## tetragonal LaPdGe3 (#107)
r2SCAN results
unit cell volume: 203.0 Å³
number of formula units Z: 2